DFT results

r2SCAN meta-GGA predicts that Ba3Al5 (P6_3/mmc, No. 194) has an energy above the convex hull of 4 meV atom⁻¹, a crystal binding energy relative to isolated atoms of 3.30 eV atom⁻¹, a D(E_F) of 0.42 per eV per atom, a bare electronic specific heat coefficient γ of 7.84 mJ/(mol K²) and a mass density of 3.87 g/cm^3.
PBEsol+DMFT gives ordered NbSe0.5S0.5 (Pmm2, No. 25) (Pmm2 chemical order, 25% hetero-pairs) an electronic specific-heat coefficient γ of 4.276 mJ/(mol K²).
r²SCAN+rVV10 predicts that La6As2TeS3 (C2/m) has an energy above the convex hull of 29 meV atom⁻¹, a crystal binding energy relative to isolated atoms of 5.76 eV atom⁻¹, a D(E_F) of 0.41 per eV per atom, a bare electronic specific heat coefficient γ of 11.6 mJ/(mol K²), a mass density of 5.97 g/cm^3 and an energy of formation including the spin-orbit interaction of -2.155 eV atom⁻¹.
r2SCAN meta-GGA predicts that Sr5Pb3F (I4/mcm, No. 140) has an energy above the convex hull of 0.0 meV atom⁻¹, a crystal binding energy relative to isolated atoms of 3.35 eV atom⁻¹, a D(E_F) of 0.45 per eV per atom, a bare electronic specific heat coefficient γ of 9.63 mJ/(mol K²), a mass density of 5.89 g/cm^3 and an energy of formation including the spin-orbit interaction of -1.343 eV atom⁻¹.